DFT results

According to r²SCAN, ordered CdS0.5Se0.5 in I-42d has a unit cell volume (16 atoms) of 434.0 Å³ and a volume per atom of 27.12 Å³.
At the r2SCAN+U level, Na2BiNi2O6 in C2/m shows a unit cell volume of 268.6 Å³ and a number of formula units Z of 2.